First-principles data

Ca3Pt6Si2 in Im-3m by r2SCAN => electrons outside the atoms per formula unit 0.22